| Compound | Symmetry | Theory | Remark | Result |
|---|---|---|---|---|
| Ta2W4Ti | R-3m | PBEsol | - | unit cell volume (hexagonal axes) 338.9 Å³; number of atoms in the cell 21 |
| tetragonal RuRh2Zn | P4/mmm | MACE-MPA-0 (machine-learned potential) | - | unit cell volume (Z = 1) 55.65 Å³ |
| Hf2PtNiSi2 | R3m | PET-OMat-S+D3(BJ) (machine-learned potential) | - | unit cell volume (hexagonal axes) 305.9 Å³; number of atoms in the cell 18 |
| orthorhombic AgTaPt2 | Pmm2 | EAM (force field) | - | unit cell volume 66.00 Å³; number of formula units Z 1 |
| Ca3Ag4Ga4 | Immm | r²SCAN | - | unit cell volume (Z = 2) 471.5 Å³ |
| monoclinic YScAlInN4 | Cm | SevenNet-0 (machine-learned potential) | - | unit cell volume 192.0 Å³; number of atoms in the cell 16 |
| tetragonal Mg2GePbP4 | I-4 | PBEsol | - | unit cell volume (Z = 2) 384.6 Å³; volume per atom 24.04 Å³ |
| hexagonal GeSiO4 | P63 | rigid-ion Morse (force field) | doubtful | unit cell volume 226.4 Å³; number of formula units Z 2; volume per atom 18.86 Å³ |
| monoclinic CaMnN2 | P21/c | r²SCAN | - | unit cell volume 210.7 Å³; number of formula units Z 4 |
| monoclinic In5AlP4Sb2 | Cm | r²SCAN | - | unit cell volume (24 atoms) 666.3 Å³; volume per atom 27.76 Å³ |
| tetragonal Hf8Ru2CoRh | I4/mmm | PBEsol | - | unit cell volume 429.2 Å³; number of atoms in the cell 24; volume per atom 17.88 Å³ |
| tetragonal CaPtCuGe2 | I-4m2 | LAK | - | unit cell volume (10 atoms) 187.5 Å³; volume per atom 18.75 Å³ |